Calculated properties

We ran DFT (PBEsol) on ScIr₂Co in C2/m and found that its cell volume V is 111.3 Å³, its number of atoms in the cell is 8 and its volume per atom is 13.92 Å³.
We ran r2SCAN meta-GGA on Lu₂Ta₃ReRu₈OsSn₅ in Pmm2 and found that its cell volume V (20 atoms) is 329.8 Å³ and its volume per atom is 16.49 Å³.
When Y₂Co₃Al in R3̄m is calculated with vdW-DF-cx, the cell volume V (hexagonal axes, Z = 3) is 279.3 Å³ and the volume per atom is 15.51 Å³.
We ran r2SCAN meta-GGA on Na₂Ba₂UO₂S₄ in P1̄ and found that its cell volume V is 257.6 Å³ and its number of formula units Z is 1.
We ran DFT (PBEsol) on cubic Laves phase LaNi₂ and found that its cell volume V is 378.5 Å³ and its number of formula units Z is 8.
When Ni₈CuAu₃ in P6̄m2 is calculated with EAM (force field), the cell volume V is 154.6 Å³ and the number of formula units Z is 1.
When HfZrTi6N8 in P2/m is calculated with PET-MAD-S 1.6 (machine-learned potential), the cell volume V (16 atoms) is 162.1 Å³.
We ran DFT-LDA on WZrO₄ in P4/mmm and found that its cell volume V (6 atoms) is 60.57 Å³.
We ran r2SCAN+rVV10 on Rb2NaScI6 in Fm-3m and found that its cell volume V is 1650 Å³ and its number of formula units Z is 4.
When Cu₂Si in P6̄2m is calculated with r2SCAN+rVV10, the cell volume V is 107.4 Å³ and the number of atoms in the cell is 9.
We ran r2SCAN+rVV10 on witherite (BaCO3) in Pnma and found that its cell volume V (Z = 4) is 298.2 Å³ and its volume per atom is 14.91 Å³.
When Ti₂SnN in R3̄m is calculated with DFT (PBEsol), the cell volume V (hexagonal axes, 12 atoms) is 172.0 Å³.